First-principles data

PbMo2O6 (space group Fm-3m), wavelength: 633, thickness: 10 / PBEsol / difference in %R between polarizations (λ = 633 nm): 0 points / a* minus b* in the CIE L*a*b* colour space: 32